compound  symmetry  theory  energy below which phonons contribute half of the electrical resistivity at 77 K [meV]
hexagonal Cu1 La1 Mg4  No. 189  DFT (r2SCAN)  10
tetragonal Pd1 Pt2 Zn3  No. 123  DFT (r2SCAN)  11
tetragonal Ru2 Si2 Tb1  No. 139  DFT (r2SCAN)  14
tetragonal Ba1 Pd1 Sn3  No. 107  DFT (r2SCAN)  9.5
CrB-type MoB  -  DFT (r2SCAN)  24
hexagonal In1 N1 Sc2  No. 194  DFT (r2SCAN)  12
delta-NiIn  -  DFT (r2SCAN)  9.7
La3PbC  Pm-3m  DFT (r2SCAN)  8.3
cubic Hf1 N4 Ti3  No. 221  PBEsol + spin-orbit coupling  22
BaPd2Si2  Cmcm  DFT (r2SCAN)  11
tetragonal B2 Nb3 Ru5  No. 127  DFT (r2SCAN)  12